Computed values

## Rb2MgMnF6 (P4/mmm)
GGA-PBEsol results
remark: not the ground state
net moment per formula unit: 5.0 μB